r2SCAN+rVV10 run on tetragonal In₂Se₂Te (211) surface (I4₁md, #109) finished: surface energy = 0.52 J/m2
r2SCAN run on tetragonal Ag₂CuS₄Ta (110) surface (P4̄2m, #111) finished: surface energy = 0.48 J/m2
LDA run on C54 Ge₂Ti (311) surface (Fddd, #70) finished: surface energy = 1.61 J/m2
r2SCAN+rVV10 run on monoclinic MgNa₄O₆W (010) surface (C2/m, #12) finished: surface energy = 0.86 J/m2
r2SCAN+rVV10 run on triclinic CsSe₃Sn (100) surface (P1̄, #2), Se termination above CsSnSe finished: surface energy = 0.27 J/m2
r2SCAN+rVV10 run on tetragonal As₄Si₃ (001) surface (I4̄2m, #121) finished: surface energy = 0.76 J/m2
r2SCAN+rVV10 run on kesterite BeCu₂Se₄Sn (101) surface finished: surface energy = 0.58 J/m2
r2SCAN run on pyrite-type MgTe2 (Pa-3), (201) surface finished: surface energy = 0.42 J/m2
r2SCAN run on monoclinic IrLa₂Ni₂ (001) surface (C2/m, #12), no spin finished: surface energy = 0.39 J/m2
r2SCAN+rVV10 run on monoclinic C₁₆H₁₂CdCl₂N₄O₂ (001) surface (C2/c, #15), H termination above H and H finished: surface energy = 0.20 J/m2
r2SCAN run on Mg2NiIn8 (P4/mmm), (101) surface, no spin (remark: perhaps lowered by a distortion) finished: surface energy = 0.54 J/m2
r2SCAN+rVV10 run on cubic B₁₂Ti (331) surface (Fm3̄m, #225) finished: surface energy = 2.72 J/m2